Computed values

1. hexagonal MoP, (10-11) slab: r2SCAN (remark: on the Mo side of (10−11), next to Mo) ΔE‡_diss(CH4*, r²SCAN) 0.78 eV, activation barrier Ea for dissociative adsorption of CH4(g) calculated with the r2SCAN functional 0.616 eV, r2SCAN final-state (FS) energy of CH4 split into neighbouring adsorbates -0.58 eV, TS energy for CH4 bond scission calculated with the r2SCAN meta-GGA 0.62 eV